Computed values

Q: What does r2SCAN give for rhombohedral AuInS2 (R-3m, no. 166)?
A: The Au 5d orbital occupancy per atom is 9.6, the band center ε_5d − E_VBM of occupied Au states is -2.62 eV, the In 5s orbital occupancy per atom is 0.9, the band center ε_5s − E_VBM of occupied In states is -6.11 eV, the In 5p orbital occupancy per atom is 1.6 and the S 3p orbital occupancy per atom is 4.7.

Task: estimate the r2SCAN result for tetragonal LaFe2B2 (I4/mmm, no. 139).
Answer: La 5d orbital occupancy per atom 2.0, La 5d-band center vs. E_F (occupied states) -2.85 eV, La 4f orbital occupancy per atom 0.2, La 4f-band center vs. E_F (occupied states) -1.92 eV, Fe 3d orbital occupancy per atom 6.8 and Fe 3d-band center vs. E_F (occupied states) -2.54 eV

Q: What does r2SCAN+rVV10 give for monoclinic Ba14Cu2In4N7 (P2/m, no. 10)?
A: The Ba 5p orbital occupancy per atom is 5.9, the Ba 5p-band center vs. E_F (occupied states) is -13.49 eV, the Cu 3d orbital occupancy per atom is 9.5, the Cu 3d-band center vs. E_F (occupied states) is -3.01 eV, the In 5s orbital occupancy per atom is 1.4 and the In 5s-band center vs. E_F (occupied states) is -4.99 eV.

Q: What does r2SCAN give for tetragonal Ni9AlSn2 (P4/mmm, no. 123)?
A: The Sn 5p orbital occupancy per atom is 2.9 and the Sn 5p-band center vs. E_F (occupied states) is -4.57 eV.

Q: What does r2SCAN give for tetragonal Mg4In2Bi (I-42d, no. 122)?
A: The Bi 6p orbital occupancy per atom is 4.4 and the Bi 6p-band center vs. E_F (occupied states) is -2.84 eV.

Task: estimate the r2SCAN result for triclinic Li2Ca4Si4O13 (P-1, no. 2).
Answer: Si 3p orbital occupancy per atom 0.9, band center ε_3p − E_VBM of occupied Si states -4.05 eV, O 2p orbital occupancy per atom 5.3 and band center ε_2p − E_VBM of occupied O states -2.40 eV

Q: What does r2SCAN+rVV10 give for CaMnIn4Se8 (R3m)?
A: The Mn 3d orbital occupancy per atom is 5.3, the Mn 3d-band center vs. E_F (occupied states) is -2.92 eV, the In 5s orbital occupancy per atom is 1.0, the In 5s-band center vs. E_F (occupied states) is -6.29 eV, the In 5p orbital occupancy per atom is 1.6 and the Se 4p orbital occupancy per atom is 4.7.

Q: What does r2SCAN give for hexagonal Nd(OH)3?
A: The Nd 5d orbital occupancy per atom is 1.2, the band center ε_5d − E_VBM of occupied Nd states is -2.69 eV, the O 2p orbital occupancy per atom is 4.9, the band center ε_2p − E_VBM of occupied O states is -2.36 eV, the H 1s orbital occupancy per atom is 0.3 and the band center ε_1s − E_VBM of occupied H states is -5.18 eV.

Q: What does r2SCAN+rVV10 give for monoclinic C14H14Br2NbO4 (C2/c, no. 15)?
A: The O 2p orbital occupancy per atom is 4.3, the band center ε_2p − E_VBM of occupied O states is -4.90 eV, the Br 4p orbital occupancy per atom is 5.4 and the band center ε_4p − E_VBM of occupied Br states is -2.40 eV.

Q: What does r2SCAN+rVV10 give for Y5Sb4S (Immm)?
A: The Y 4d orbital occupancy per atom is 2.0, the Y 4d-band center vs. E_F (occupied states) is -3.18 eV, the Sb 5s orbital occupancy per atom is 1.5, the Sb 5s-band center vs. E_F (occupied states) is -9.63 eV, the Sb 5p orbital occupancy per atom is 3.9 and the Sb 5p-band center vs. E_F (occupied states) is -2.75 eV.

Q: What does r2SCAN give for monoclinic Ba8AgAu2 (C2/m, no. 12)?
A: The Ba 5p orbital occupancy per atom is 6.0, the band center ε_5p − E_VBM of occupied Ba states is -14.58 eV, the Ag 4d orbital occupancy per atom is 9.9, the band center ε_4d − E_VBM of occupied Ag states is -4.84 eV, the Au 5d orbital occupancy per atom is 9.8 and the band center ε_5d − E_VBM of occupied Au states is -4.46 eV.

Q: What does r2SCAN give for Sc2CrC3 (Pbam)?
A: The Sc 3d orbital occupancy per atom is 1.8, the Sc 3d-band center vs. E_F (occupied states) is -3.08 eV, the Cr 3d orbital occupancy per atom is 5.0, the Cr 3d-band center vs. E_F (occupied states) is -2.77 eV, the C 2p orbital occupancy per atom is 3.3 and the C 2p-band center vs. E_F (occupied states) is -4.03 eV.

Task: estimate the r2SCAN+rVV10 result for triclinic C8H10Br2N6Zn (P-1, no. 2).
Answer: H 1s orbital occupancy per atom 0.6, band center ε_1s − E_VBM of occupied H states -6.68 eV, Br 4p orbital occupancy per atom 5.7 and band center ε_4p − E_VBM of occupied Br states -1.12 eV

Q: What does r2SCAN give for orthorhombic Yb2FeC4 (Ibam, no. 72)?
A: The Yb 5d orbital occupancy per atom is 1.8, the Yb 4f orbital occupancy per atom is 13.5, the Yb 4f-band center vs. E_F (occupied states) is -0.59 eV, the Fe 3d orbital occupancy per atom is 6.6, the Fe 3d-band center vs. E_F (occupied states) is -2.85 eV and the C 2p orbital occupancy per atom is 3.2.

Q: What does r2SCAN+rVV10 give for triclinic Pb4BiO4(PO4) (P-1, no. 2)?
A: The Bi 6p orbital occupancy per atom is 1.4, the band center ε_6p − E_VBM of occupied Bi states is -3.60 eV, the P 3p orbital occupancy per atom is 1.1, the band center ε_3p − E_VBM of occupied P states is -5.54 eV, the O 2p orbital occupancy per atom is 5.0 and the band center ε_2p − E_VBM of occupied O states is -2.84 eV.

Task: estimate the r2SCAN+rVV10 result for tetragonal FrAuCl3 (I4/mmm, no. 139).
Answer: Au 5d orbital occupancy per atom 9.3, band center ε_5d − E_VBM of occupied Au states -3.28 eV, Cl 3p orbital occupancy per atom 5.5 and band center ε_3p − E_VBM of occupied Cl states -2.72 eV

Q: What does r2SCAN give for orthorhombic Ta2Nb3W (Cmmm, no. 65)?
A: The Ta 5d orbital occupancy per atom is 3.9, the Ta 5d-band center vs. E_F (occupied states) is -1.67 eV, the Nb 4d orbital occupancy per atom is 4.3, the Nb 4d-band center vs. E_F (occupied states) is -1.84 eV, the W 5d orbital occupancy per atom is 4.9 and the W 5d-band center vs. E_F (occupied states) is -1.93 eV.

Q: What does r2SCAN+U give for triclinic ZnMnP2O7 (P-1, no. 2)?
A: The O 2p orbital occupancy per atom is 5.1 and the band center ε_2p − E_VBM of occupied O states is -4.29 eV.

Task: estimate the r2SCAN result for cubic Ho6Zn23 (Fm-3m, no. 225).
Answer: Ho 5d orbital occupancy per atom 2.9, Ho 5d-band center vs. E_F (occupied states) -2.07 eV, Zn 3d orbital occupancy per atom 10 and Zn 3d-band center vs. E_F (occupied states) -7.69 eV

Task: estimate the r2SCAN+U result for triclinic Cu3ZnV4O14 (P1, no. 1).
Answer: Cu 3d orbital occupancy per atom 9.1, band center ε_3d − E_VBM of occupied Cu states -3.22 eV, Zn 3d orbital occupancy per atom 9.9, band center ε_3d − E_VBM of occupied Zn states -4.33 eV, V 3d orbital occupancy per atom 2.9 and band center ε_3d − E_VBM of occupied V states -3.45 eV

Q: What does r2SCAN+U+rVV10 give for monoclinic CsKCuCl4 (P21/m, no. 11)?
A: The Cl 3p orbital occupancy per atom is 5.7 and the band center ε_3p − E_VBM of occupied Cl states is -1.52 eV.

Q: What does r2SCAN+rVV10 give for monoclinic C4H8CdO6 (P21/c, no. 14)?
A: The O 2p orbital occupancy per atom is 4.9 and the band center ε_2p − E_VBM of occupied O states is -3.17 eV.

Q: What does r2SCAN+rVV10 give for orthorhombic Rb2TaNiS4 (Fddd, no. 70)?
A: The Rb 4p orbital occupancy per atom is 6.0, the band center ε_4p − E_VBM of occupied Rb states is -11.23 eV, the Ni 3d orbital occupancy per atom is 8.7, the band center ε_3d − E_VBM of occupied Ni states is -1.80 eV, the Ta 5d orbital occupancy per atom is 3.9 and the S 3p orbital occupancy per atom is 4.7.

Task: estimate the r2SCAN result for Ba8RhPt2Ag (P2/m).
Answer: Ag 4d orbital occupancy per atom 9.9 and Ag 4d-band center vs. E_F (occupied states) -5.17 eV